Measured properties

As measured, ZnNi (tetragonally distorted CsCl type, P4/mmm, 2 atoms per cell) is found to have a unit cell volume of 23.98 Å³.
Eu3Ni4Ga4 (Na3Pt4Ge4 type, I-43m, Z = 2) was studied experimentally, and its unit cell volume equals 422 Å³.